Calculated properties

Ca2IrH5 (P4/nmm)
functional: DFT (r2SCAN)
ρ_calc: 4.90 g/cm3
energy above the convex hull of competing phases: -58 meV/atom
energy of cohesion: 3.59 eV/atom
measured: Ca2IrH5 (fluorite-type metal lattice, Fm-3m): density 4.8 g/cm³